DFT results

intermetallic Co2Al9 [P2_1/c]
functional: r2SCAN
volume per atom: 15 A^3/atom

Bi7SnSi5O20(AsO4) [P1]
functional: derived from HSE06, and from the study of self-trapping (r2SCAN, with the carrier's self-interaction removed), with any spin-orbit correction
calculated band gap (including any spin-orbit correction) minus the self-trapped hole level depth: 1.21 eV

intermetallic TbPdAl5 [P4/mmm]
functional: r2SCAN
volume per atom: 18 A^3/atom

titanium vanadium carbide Ti2VC2 [Cmcm]
functional: r2SCAN
principal EFG component Vzz at the Ti site: 3.42 ×10²¹ V/m²
EFG asymmetry parameter η at the Ti site: 0.08
Ti quadrupolar coupling magnitude: 20.4 MHz
max. NQR freq. (Ti): 4.37 MHz
principal EFG component Vzz at the V site: -4.55 ×10²¹ V/m²
EFG asymmetry parameter η at the V site: 0.38

strontium zinc cobalt fluoride SrZnCoF6 [P-31c]
functional: r2SCAN+U
volume per atom: 14 A^3/atom

AcGeSbO6 [P-31c]
functional: r2SCAN
volume per atom: 14 A^3/atom

CuBO2 [C2/c]
functional: HSE06+BSE
lowest direct exciton binding energy: 1.036 eV
optical gap (lowest bright exciton): 2.666 eV
n_BSE(589 nm): 2.076

AuSbO4 [Cmmm]
functional: r2SCAN+rVV10 shifted to the HSE06 gap
a-axis refractive index at 589 nm: 2.27
refractive index n along [010] at λ = 589 nm: 1.93
refractive index along the c axis at 589 nm: 2.42